Computed values

Compound	Space group	Case	Functional	Sn IS vs. CaSnO3 or SnO2 [mm/s]	tin quadrupole splitting Δ [mm/s]	tin electric field gradient (Vzz) [×10²¹ V/m²]	Asymmetry parameter of the electric field gradient at Sn
Sc2Pt2Sn	P4/mbm, #127	119Sn nuclear gamma resonance (NGR) spectrum	r²SCAN	1.76	-0.66	7.98	0.00
PdPtAuSn	I-4m2, #119	119Sn nuclear gamma resonance (NGR) spectrum	r²SCAN	1.43	0.49	-5.93	0.00
SrIn6Sn	Cmmm, #65	119Sn nuclear gamma resonance (NGR) spectrum	r²SCAN	2.43	0.94	-10.9	0.48
ordered CdSn0.5Si0.5As2	I-4, #82	119Sn nuclear gamma resonance (NGR) spectrum	r2SCAN+rVV10	1.81	0.05	-0.66	0.00
HfTiSnC	P6_3mc, #186	119Sn nuclear gamma resonance (NGR) spectrum	r²SCAN	2.03	2.40	-29.0	0.00
Na3SnSiO4(BO3)	P21/m	119Sn Mössbauer spectrum	r²SCAN	0.04	0.29	-3.46	0.10
Cs2SnSb2S6	P-3	119Sn Mössbauer spectrum	r2SCAN+rVV10	1.17	0.11	-1.28	0.00
CaPtInSn	Amm2, #38	119Sn nuclear gamma resonance (NGR) spectrum	r²SCAN	1.83	-0.70	7.96	0.65
Y3Ag4Sn2Si2	Immm	119Sn Mössbauer spectrum	r²SCAN	1.70	-0.98	11.0	0.70
Hf2ZrSnN	Cmcm, #63	119Sn nuclear gamma resonance (NGR) spectrum	r²SCAN	1.66	-1.08	12.9	0.33
Zr8Sn2C3N3	P-3m1, #164	119Sn nuclear gamma resonance (NGR) spectrum	r²SCAN	2.04	2.45	-29.5	0.00
CuSnAs2	Pmn2_1, #31	119Sn nuclear gamma resonance (NGR) spectrum	r²SCAN	2.06	0.65	-7.73	0.26
AuRhSnSe3	Cmcm	119Sn Mössbauer spectrum	r²SCAN	2.42	1.12	-12.8	0.59
NbMnRuSn	F-43m, #216	119Sn nuclear gamma resonance (NGR) spectrum	r²SCAN	1.21	0.01	-0.16	0.00